Simulation summary

Compound, Space group, System, Method, Median mean free path (MFP) of heat-conducting phonons [nm], Median group speed of heat-conducting phonon modes [km s⁻¹], Median lifetime of the phonons responsible for heat conduction [ps]
ordered Mg0.5Zn0.5O, "Pna21, #33", at 600 kelvin, r²SCAN, 64, 3.2, 16
Ba3NbP3O, "Pnma, #62", at 300 kelvin, r2SCAN+rVV10, 40, 2.0, 18